Calculated properties

With r2SCAN, we obtain for orthorhombic Mn<sub>2</sub>CaNP (#63) (remark: other calculations of this phase find no net moment) a total magnetic moment of 5.37 μB/formula unit.
With r2SCAN, we obtain for monoclinic YSb<sub>3</sub>Te<sub>6</sub> (#11) a total magnetization of 0.00 μB per formula unit.